Computed values

Formula & Symmetry & Functional & Spectral width of the hyperbolic regime [eV] & Absorptive part ε$_2$ of the interband dielectric function averaged from 800 to 2500 nm \\
\hline
rhombohedral Ag$_4$InSc$_2$ & R$\bar{3}$m, No. 166 & r2SCAN & 0.00 & 27 \\